Computed values

Formula  Functional  Interface energy [J/m²]
IrSi/Si(001) Schottky contact, with B segregation  r2SCAN  1.25
CoAl on O-terminated diamond(001)  r2SCAN  -2.42
HfSi/c-BN(110) Schottky contact  r2SCAN  2.47
Na/O-terminated diamond(110) Schottky contact  r2SCAN  0.05